With r²SCAN+rVV10, we obtain for Er1 Se4 Tb1 Tl2 (space group P2/m, monoclinic) an E(VB) − E(VB−1) of 1.00 eV.
With r²SCAN+rVV10, we obtain for KTlTeSe4 (space group Cm) an E(VB) − E(VB−1) of 0.52 eV.
Calculations on Cl8 Li1 Mg2 Rb3 (space group P-3m1, trigonal) with r²SCAN+rVV10 yield an E(VB) − E(VB−1) of 0.04 eV.
Calculations on SiO2 (space group P2/c) with DFT (r2SCAN) yield an E(VB) − E(VB−1) of 0.00 eV.
With DFT (r2SCAN), we obtain for Ca3 Mg1 O4 (space group Pmmm, orthorhombic) an E(VB) − E(VB−1) of 0.00 eV.
With DFT (r2SCAN), we obtain for Ba1 F4 Pd1 (space group Fddd, orthorhombic) an E(VB) − E(VB−1) of 0.00 eV.
Calculations on Ca1 Pb1 S4 Sn2 (space group P2/m, monoclinic) with r²SCAN+rVV10 yield an E(VB) − E(VB−1) of 2.18 eV.
With DFT (r2SCAN), we obtain for Cl1 O10 P3 Sr3 (space group Pnma, orthorhombic) an E(VB) − E(VB−1) of 0.00 eV.
With DFT (r2SCAN), we obtain for Ga2 Na2 S6 Si1 (space group Fdd2, orthorhombic) an E(VB) − E(VB−1) of 0.09 eV.
With DFT (r2SCAN), we obtain for In2 S7 Sn3 (space group P21/m, monoclinic) an E(VB) − E(VB−1) of 0.24 eV.
Calculations on Ba4 O10 Pd2 Pt1 (space group P21/c, monoclinic) with DFT (r2SCAN) yield an E(VB) − E(VB−1) of 0.00 eV.
With DFT (r2SCAN), we obtain for calcium pyrovanadate (space group C2/m, monoclinic) an E(VB) − E(VB−1) of 0.01 eV.